Calculated properties

r2SCAN gives FeCoAl intermetallic (P3m1, No. 156) an elastic stiffness constant C<sub>11</sub> of 323 GPa, an elastic stiffness constant C<sub>12</sub> of 113 GPa, an elastic stiffness constant C<sub>13</sub> of 80.3 GPa, an elastic stiffness constant C<sub>33</sub> of 344 GPa, an elastic stiffness constant C<sub>44</sub> of 26.0 GPa and an elastic stiffness constant C<sub>14</sub> of -52.7 GPa.
r2SCAN predicts that LaIr<sub>3</sub>Al<sub>2</sub> intermetallic (P6/mmm, No. 191) has an elastic stiffness constant C<sub>11</sub> of 301 GPa, an elastic stiffness constant C<sub>12</sub> of 88.4 GPa, an elastic stiffness constant C<sub>13</sub> of 133 GPa, an elastic stiffness constant C<sub>33</sub> of 293 GPa and an elastic stiffness constant C<sub>44</sub> of 85.0 GPa.
r2SCAN predicts that Sr3WN4 (Pmn21) has an elastic stiffness constant C<sub>11</sub> of 113 GPa, an elastic stiffness constant C<sub>12</sub> of 83.1 GPa, an elastic stiffness constant C<sub>13</sub> of 64.1 GPa, an elastic stiffness constant C<sub>22</sub> of 118 GPa, an elastic stiffness constant C<sub>23</sub> of 62.7 GPa and an elastic stiffness constant C<sub>33</sub> of 78.6 GPa.
r2SCAN predicts that the barium carbide BaC<sub>8</sub> (Fddd, No. 70) has an elastic stiffness constant C<sub>11</sub> of 664 GPa, an elastic stiffness constant C<sub>12</sub> of 86.6 GPa, an elastic stiffness constant C<sub>13</sub> of 6.4 GPa, an elastic stiffness constant C<sub>22</sub> of 667 GPa, an elastic stiffness constant C<sub>23</sub> of 9.8 GPa and an elastic stiffness constant C<sub>33</sub> of 130 GPa.
r2SCAN gives HfAgAu2 (Pmmn) an elastic stiffness constant C<sub>11</sub> of 252 GPa, an elastic stiffness constant C<sub>12</sub> of 114 GPa, an elastic stiffness constant C<sub>13</sub> of 100 GPa, an elastic stiffness constant C<sub>22</sub> of 187 GPa, an elastic stiffness constant C<sub>23</sub> of 141 GPa and an elastic stiffness constant C<sub>33</sub> of 255 GPa.
r2SCAN predicts that brannerite-type copper metavanadate (C2/m, No. 12) (remark: elastically unstable) has an elastic stiffness constant C<sub>44</sub> of -43.1 GPa, an elastic stiffness constant C<sub>55</sub> of 58.7 GPa, an elastic stiffness constant C<sub>66</sub> of 19.1 GPa, an elastic stiffness constant C<sub>15</sub> of -27.4 GPa, an elastic stiffness constant C<sub>25</sub> of -54.4 GPa and an elastic stiffness constant C<sub>35</sub> of -62.2 GPa.
r2SCAN predicts that YNiIn2 (Cmcm) has an elastic stiffness constant C<sub>11</sub> of 143 GPa, an elastic stiffness constant C<sub>12</sub> of 55.3 GPa, an elastic stiffness constant C<sub>13</sub> of 87.0 GPa, an elastic stiffness constant C<sub>22</sub> of 139 GPa, an elastic stiffness constant C<sub>23</sub> of 53.2 GPa and an elastic stiffness constant C<sub>33</sub> of 133 GPa.
r²SCAN+U gives the strontium magnesium cobalt oxide Sr<sub>3</sub>MgCoO<sub>6</sub> (C2/c, No. 15) an elastic stiffness constant C<sub>11</sub> of 208 GPa, an elastic stiffness constant C<sub>12</sub> of 64.0 GPa, an elastic stiffness constant C<sub>13</sub> of 101 GPa, an elastic stiffness constant C<sub>22</sub> of 227 GPa, an elastic stiffness constant C<sub>23</sub> of 73.5 GPa and an elastic stiffness constant C<sub>33</sub> of 201 GPa.
r2SCAN predicts that Fe<sub>4</sub>NiAl<sub>5</sub> intermetallic (Pmmm, No. 47) has an elastic stiffness constant C<sub>11</sub> of 267 GPa, an elastic stiffness constant C<sub>12</sub> of 90.3 GPa, an elastic stiffness constant C<sub>13</sub> of 98.4 GPa, an elastic stiffness constant C<sub>22</sub> of 155 GPa, an elastic stiffness constant C<sub>23</sub> of 105 GPa and an elastic stiffness constant C<sub>33</sub> of 114 GPa.
r2SCAN predicts that the calcium yttrium sulfide Ca<sub>3</sub>YS<sub>4</sub> (Cmmm, No. 65) has an elastic stiffness constant C<sub>44</sub> of 38.0 GPa, an elastic stiffness constant C<sub>55</sub> of 71.2 GPa and an elastic stiffness constant C<sub>66</sub> of 38.3 GPa.
r²SCAN+rVV10 gives C6H12N2O5S (P-1) an elastic stiffness constant C<sub>24</sub> of 0.3 GPa, an elastic stiffness constant C<sub>25</sub> of 3.7 GPa, an elastic stiffness constant C<sub>26</sub> of -5.9 GPa, an elastic stiffness constant C<sub>34</sub> of 9.7 GPa, an elastic stiffness constant C<sub>35</sub> of -1.5 GPa and an elastic stiffness constant C<sub>36</sub> of 1.4 GPa.
r2SCAN predicts that UTcC2 (Pnma) has an elastic stiffness constant C<sub>44</sub> of 147 GPa, an elastic stiffness constant C<sub>55</sub> of 149 GPa and an elastic stiffness constant C<sub>66</sub> of 136 GPa.
r²SCAN+rVV10 predicts that FeOTe (Pmma, No. 51) has an elastic stiffness constant C<sub>44</sub> of 37.3 GPa, an elastic stiffness constant C<sub>55</sub> of 107 GPa and an elastic stiffness constant C<sub>66</sub> of 29.4 GPa.
r2SCAN gives the strontium iridium boride Sr<sub>2</sub>Ir<sub>5</sub>B<sub>4</sub> (Fmmm, No. 69) an elastic stiffness constant C<sub>11</sub> of 403 GPa, an elastic stiffness constant C<sub>12</sub> of 97.8 GPa, an elastic stiffness constant C<sub>13</sub> of 106 GPa, an elastic stiffness constant C<sub>22</sub> of 287 GPa, an elastic stiffness constant C<sub>23</sub> of 130 GPa and an elastic stiffness constant C<sub>33</sub> of 403 GPa.
r2SCAN gives ytterbium aluminum borate (R32, No. 155) an elastic stiffness constant C<sub>11</sub> of 407 GPa, an elastic stiffness constant C<sub>12</sub> of 226 GPa, an elastic stiffness constant C<sub>13</sub> of 96.6 GPa, an elastic stiffness constant C<sub>33</sub> of 278 GPa, an elastic stiffness constant C<sub>44</sub> of 71.1 GPa and an elastic stiffness constant C<sub>14</sub> of 32.1 GPa.
r2SCAN predicts that the yttrium cobalt rhodium carbide Y<sub>2</sub>CoRhC (P4/mmm, No. 123) has an elastic stiffness constant C<sub>11</sub> of 229 GPa, an elastic stiffness constant C<sub>12</sub> of 58.7 GPa, an elastic stiffness constant C<sub>13</sub> of 48.8 GPa, an elastic stiffness constant C<sub>33</sub> of 341 GPa, an elastic stiffness constant C<sub>44</sub> of 36.2 GPa and an elastic stiffness constant C<sub>66</sub> of 49.3 GPa.
r2SCAN gives SrSc<sub>2</sub>Ni<sub>9</sub> intermetallic (R-3m, No. 166) an elastic stiffness constant C<sub>11</sub> of 223 GPa, an elastic stiffness constant C<sub>12</sub> of 109 GPa, an elastic stiffness constant C<sub>13</sub> of 92.0 GPa, an elastic stiffness constant C<sub>33</sub> of 261 GPa, an elastic stiffness constant C<sub>44</sub> of 59.7 GPa and an elastic stiffness constant C<sub>14</sub> of 14.3 GPa.
r2SCAN predicts that the calcium gold phosphide Ca<sub>2</sub>AuP<sub>2</sub> (C2/m, No. 12) has an elastic stiffness constant C<sub>11</sub> of 103 GPa, an elastic stiffness constant C<sub>12</sub> of 30.5 GPa, an elastic stiffness constant C<sub>13</sub> of 55.7 GPa, an elastic stiffness constant C<sub>22</sub> of 159 GPa, an elastic stiffness constant C<sub>23</sub> of 45.9 GPa and an elastic stiffness constant C<sub>33</sub> of 104 GPa.
r2SCAN predicts that TiPd3In2 (P4/mmm) has an elastic stiffness constant C<sub>11</sub> of 179 GPa, an elastic stiffness constant C<sub>12</sub> of 140 GPa, an elastic stiffness constant C<sub>13</sub> of 113 GPa, an elastic stiffness constant C<sub>33</sub> of 189 GPa, an elastic stiffness constant C<sub>44</sub> of 56.4 GPa and an elastic stiffness constant C<sub>66</sub> of 76.2 GPa.
r2SCAN gives the lithium samarium germanide LiSmGe<sub>2</sub> (Pnma, No. 62) an elastic stiffness constant C<sub>11</sub> of 75.4 GPa, an elastic stiffness constant C<sub>12</sub> of 41.7 GPa, an elastic stiffness constant C<sub>13</sub> of 36.1 GPa, an elastic stiffness constant C<sub>22</sub> of 160 GPa, an elastic stiffness constant C<sub>23</sub> of 40.4 GPa and an elastic stiffness constant C<sub>33</sub> of 126 GPa.
r2SCAN gives the strontium manganese gallium sulfide Sr<sub>2</sub>MnGaS<sub>5</sub> (P1, No. 1) an elastic stiffness constant C<sub>44</sub> of 26.2 GPa, an elastic stiffness constant C<sub>55</sub> of 34.2 GPa, an elastic stiffness constant C<sub>66</sub> of 28.7 GPa, an elastic stiffness constant C<sub>14</sub> of 0.0 GPa, an elastic stiffness constant C<sub>15</sub> of 0.7 GPa and an elastic stiffness constant C<sub>16</sub> of 0.0 GPa.
r²SCAN+U predicts that Mn<sub>2</sub>NbV<sub>3</sub>(PO<sub>4</sub>)<sub>6</sub> (P1, No. 1) has an elastic stiffness constant C<sub>11</sub> of 191 GPa, an elastic stiffness constant C<sub>12</sub> of 107 GPa, an elastic stiffness constant C<sub>13</sub> of 101 GPa, an elastic stiffness constant C<sub>22</sub> of 208 GPa, an elastic stiffness constant C<sub>23</sub> of 101 GPa and an elastic stiffness constant C<sub>33</sub> of 216 GPa.
r2SCAN predicts that La3Ti2TaO11 (Pmc21) has an elastic stiffness constant C<sub>44</sub> of 49.0 GPa, an elastic stiffness constant C<sub>55</sub> of 114 GPa and an elastic stiffness constant C<sub>66</sub> of 67.0 GPa.
r²SCAN+rVV10 predicts that C11H10N2O5 (P-1) has an elastic stiffness constant C<sub>11</sub> of 23.2 GPa, an elastic stiffness constant C<sub>12</sub> of 8.5 GPa, an elastic stiffness constant C<sub>13</sub> of 14.5 GPa, an elastic stiffness constant C<sub>22</sub> of 24.7 GPa, an elastic stiffness constant C<sub>23</sub> of 12.7 GPa and an elastic stiffness constant C<sub>33</sub> of 21.1 GPa.
r²SCAN+U predicts that the silver nickel gallium fluoride AgNiGaF<sub>6</sub> (P-31c, No. 163) has an elastic stiffness constant C<sub>11</sub> of 120 GPa, an elastic stiffness constant C<sub>12</sub> of 69.0 GPa, an elastic stiffness constant C<sub>13</sub> of 43.4 GPa, an elastic stiffness constant C<sub>33</sub> of 53.3 GPa, an elastic stiffness constant C<sub>44</sub> of 15.5 GPa and an elastic stiffness constant C<sub>15</sub> of 5.9 GPa.
r2SCAN predicts that Nb<sub>3</sub>Ga<sub>2</sub> intermetallic (P4/mbm, No. 127) has an elastic stiffness constant C<sub>11</sub> of 308 GPa, an elastic stiffness constant C<sub>12</sub> of 121 GPa, an elastic stiffness constant C<sub>13</sub> of 120 GPa, an elastic stiffness constant C<sub>33</sub> of 276 GPa, an elastic stiffness constant C<sub>44</sub> of 131 GPa and an elastic stiffness constant C<sub>66</sub> of 103 GPa.
r²SCAN+rVV10 predicts that AsP<sub>3</sub> (Cm, No. 8) has an elastic stiffness constant C<sub>11</sub> of 49.0 GPa, an elastic stiffness constant C<sub>12</sub> of 8.2 GPa, an elastic stiffness constant C<sub>13</sub> of 0.4 GPa, an elastic stiffness constant C<sub>22</sub> of 182 GPa, an elastic stiffness constant C<sub>23</sub> of 41.4 GPa and an elastic stiffness constant C<sub>33</sub> of 54.9 GPa.
r²SCAN+rVV10 predicts that the bismuth rhodium telluride BiRh<sub>2</sub>Te<sub>2</sub> (P6<sub>3</sub>/mmc, No. 194) has an elastic stiffness constant C<sub>11</sub> of 124 GPa, an elastic stiffness constant C<sub>12</sub> of 76.1 GPa, an elastic stiffness constant C<sub>13</sub> of 41.1 GPa, an elastic stiffness constant C<sub>33</sub> of 76.3 GPa and an elastic stiffness constant C<sub>44</sub> of 34.2 GPa.
r²SCAN+rVV10 predicts that the rubidium holmium sulfide RbHoS<sub>2</sub> (R-3m, No. 166) has an elastic stiffness constant C<sub>11</sub> of 97.9 GPa, an elastic stiffness constant C<sub>12</sub> of 26.1 GPa, an elastic stiffness constant C<sub>13</sub> of 28.5 GPa, an elastic stiffness constant C<sub>33</sub> of 89.8 GPa, an elastic stiffness constant C<sub>44</sub> of 31.4 GPa and an elastic stiffness constant C<sub>14</sub> of 12.0 GPa.
r2SCAN predicts that Ti(PO<sub>4</sub>)F (C2/c, No. 15) has an elastic stiffness constant C<sub>44</sub> of 30.7 GPa, an elastic stiffness constant C<sub>55</sub> of 110 GPa, an elastic stiffness constant C<sub>66</sub> of 68.8 GPa, an elastic stiffness constant C<sub>15</sub> of -70.4 GPa, an elastic stiffness constant C<sub>25</sub> of 0.1 GPa and an elastic stiffness constant C<sub>35</sub> of 8.8 GPa.
r2SCAN predicts that Zr4Co3Ge (Pm) has an elastic stiffness constant C<sub>44</sub> of 74.9 GPa, an elastic stiffness constant C<sub>55</sub> of 39.0 GPa, an elastic stiffness constant C<sub>66</sub> of 82.7 GPa, an elastic stiffness constant C<sub>15</sub> of 4.6 GPa, an elastic stiffness constant C<sub>25</sub> of 0.3 GPa and an elastic stiffness constant C<sub>35</sub> of 10.4 GPa.
r2SCAN gives TbNi₂B₂ (C2/c) an elastic stiffness constant C<sub>46</sub> of -18.6 GPa.